First-principles data

Task: estimate the band alignment in G0W0 (on r²SCAN's bands) result for the (100) facet of barium magnesium sulfide BaMg$_{2}$S$_{3}$ [No. 12].
Answer: ionisation energy of the most stable surface (G₀W₀) 5.77 eV and surface electron affinity from one-shot GW 2.15 eV